## SrLaIr [Cmcm]
HSEsol results
remark: without LO-TO splitting
highest phonon wavenumber at q = 0 (without LO–TO splitting): 130 1/cm

## amorphous Si2N2O, Te_Si defect, arithmetic mean over sites
HSE06 results
remark: this method failed its lab check in oxides; a learned potential made the glass; the carrier often lies away from the defect
ε(+1/0) − E_v: 0.40 eV
E_c − ε(+1/0): 4.28 eV

## Al2S2ClBr [Cm], biaxially strained by +2.4% in the (010) plane
HSE06+BSE results
electron–hole binding energy of the lowest direct excitonic state: 0.911 eV
n at 589 nm including e–h interaction: 1.999

## ordered MoSe0.5S1.5 [P-6m2], (0001) surface, top layer Se, then Mo, from the bulk band edges
r²SCAN+rVV10 results
surface EA: 4.49 eV